{"formula": "ScZrFeCo", "sg": "F-43m", "xc": "r2SCAN", "elastic stiffness constant C11 [GPa]": 229, "elastic stiffness constant C12 [GPa]": 55.3, "elastic stiffness constant C44 [GPa]": 55.4}